First-principles data

Q: What does phonons alone in r2SCAN, at 300 K give for Zr₄AlN₃ in P6₃/mmc, No. 194?
A: The electron mean free path λ at 300 K (r2SCAN, with any SOC correction) is 5.1 nm and the ρ_ph(300 K) is 63.56 uOhm cm.

Task: estimate the the Boltzmann equation for a metal (on r2SCAN's electron-phonon coupling, with PBEsol's spin-orbit correction) result for MoHf₄N₄ in I4/m, No. 87.
Answer: electron mean free path λ at 300 K (r2SCAN, with any SOC correction) 11.4 nm, r2SCAN electron-phonon resistivity at 300 K, SOC-corrected where applicable 40.32 uOhm cm, r2SCAN resistivity of a square wire of width 8 nm at 300 K, including any spin-orbit correction 63.1 uOhm cm, Drude relaxation time at 300 K (r2SCAN, with any spin-orbit correction) 14.4 fs, resistivity anisotropy ρ_max/ρ_min 3.16 and intrinsic (phonon-limited) resistivity along the easy transport direction at 300 K 31.13 uOhm cm

Task: estimate the the Boltzmann equation for a metal (on r2SCAN's electron-phonon coupling, with PBEsol's spin-orbit correction) result for CrB-type NiHf.
Answer: electron mean free path λ at 300 K (r2SCAN, with any SOC correction) 5.8 nm, r2SCAN electron-phonon resistivity at 300 K, SOC-corrected where applicable 29.09 uOhm cm, r2SCAN resistivity of a square wire of width 8 nm at 300 K, including any spin-orbit correction 32.9 uOhm cm, Drude relaxation time at 300 K (r2SCAN, with any spin-orbit correction) 12.0 fs, resistivity anisotropy ρ_max/ρ_min (r2SCAN, with any spin-orbit correction) 1.50 and phonon-limited resistivity at 300 K along the most conductive direction (r2SCAN, with any spin-orbit correction) 23.08 uOhm cm